{"formula": "3R-molybdenum disulfide", "case": "V_{S} center, at (0, 0, 0.42), Wyckoff 3a", "xc": "DD-RSH-CAM", "0–0 transition energy for hole capture starting from charge state -1 [eV]": 0.76, "structural relaxation energy after a defect of charge -1 captures a hole [eV]": 0.10, "⟨ħω⟩ (h⁺ capture, initial q = -1) [meV]": 27, "lower bound on the electron–phonon coupling strength (Huang–Rhys S) for hole capture at defect charge -1": 3.6, "classical NMP hole-capture barrier (initial charge state -1) [eV]": 1.10, "emission maximum assuming radiative hole capture by a center of charge -1 [eV]": 0.66}